Calculated properties

| compound | symmetry | functional | result |
|---|---|---|---|
| Mg4PdGa | I422 | HSE12s+SOC | unit-cell volume (Z = 2) 233.3 Å³ |
| Mn2Fe3 | C2/m | SevenNet-0 (machine-learned potential) | unit-cell volume (10 atoms) 105.8 Å³ |
| CdO | P42/mnm | r²SCAN | unit-cell volume 135.8 Å³; number of atoms in the cell 8; volume per atom 16.98 Å³ |
| BaMgZnGa2 | I-4m2 | r²SCAN | unit-cell volume 237.2 Å³; number of atoms in the cell 10 |
| BaMgGe | Cmcm | PBEsol | unit-cell volume 354.6 Å³; number of atoms in the cell 12; volume per atom 29.55 Å³ |
| AuCuInGaTe2Se2 | P1 | PET-OMat-S (machine-learned potential) | unit-cell volume 225.6 Å³; number of formula units Z 1 |
| rocksalt CaSe | - | revPBE | unit-cell volume (Z = 4) 217.9 Å³; volume per atom 27.24 Å³ |
| NaBaZrBiO6 | F-43m | LDA | unit-cell volume 562.8 Å³; number of atoms in the cell 40 |
| BeSiAsP | Cc | r²SCAN | unit-cell volume 284.5 Å³; number of formula units Z 4 |
| ordered Ba1.5Sr0.5SnO4 | Amm2 | r²SCAN | unit-cell volume 449.7 Å³; number of atoms in the cell 28; volume per atom 16.06 Å³ |
| InY4AlN6 | P3m1 | PET-OMat-S (machine-learned potential) | unit-cell volume 199.8 Å³; number of formula units Z 1; volume per atom 16.65 Å³ |
| La6SnBi | P4/mmm | r²SCAN | unit-cell volume (8 atoms) 258.5 Å³; volume per atom 32.31 Å³ |
| LiNbO3-type LiTaO3 | - | PBE | unit-cell volume (hexagonal axes, 30 atoms) 327.3 Å³; volume per atom 10.91 Å³ |
| TiAl3-type NbGa3 | - | PET-OMAD-S (machine-learned potential) | unit-cell volume 123.6 Å³; number of formula units Z 2; volume per atom 15.45 Å³ |
| SrTa2O6 | P-31m | PBEsol | unit-cell volume (Z = 1) 128.3 Å³ |
| W3TaSe3Te5 | Pm | PBE+D3(BJ) | unit-cell volume (12 atoms) 276.7 Å³ |